## non-crystalline Cu₅₇Y₄₃
r²SCAN results
remark: a learned potential made the glass
electrical resistivity at room temperature from the Kubo-Greenwood formula: 157 micro-ohm cm